DFT results

ZrPoO (P4/nmm)
functional: r²SCAN+rVV10
nearest neighbours (Zr–O): 2.19 Å
nearest neighbours (Zr–Po): 3.16 Å

Rh$_6$In$_5$Al (Cmmm)
functional: r²SCAN
nearest neighbours (Rh–Al): 2.66 Å
nearest neighbours (Rh–In): 2.71 Å

LiTiI$_4$ (P2/m)
functional: r²SCAN+U+rVV10
nearest neighbours (Ti–I): 2.78 Å
nearest neighbours (Li–I): 2.91 Å

YNi3 (R-3m)
functional: r²SCAN
nearest neighbours (Ni–Ni): 2.42 Å
nearest neighbours (Y–Ni): 2.83 Å